Crystal	Symmetry	Theory	Result
ordered Ga0.5Al0.5Bi	I-42d, tetragonal	r2SCAN+rVV10	asymmetry parameter of the electric field gradient at Bi 0.98; unsigned quadrupole coupling constant (QCC) of Bi 128 MHz; position of the highest-frequency peak in the bismuth NQR spectrum 19.5 MHz
YAgAuSi2	I-4m2, tetragonal	DFT (r2SCAN)	Si–Si nearest-neighbor distance 2.28 angstrom; shortest Ag–Si bond length 2.56 angstrom; shortest Au–Si bond length 2.56 angstrom; shortest Y–Si bond length 3.17 angstrom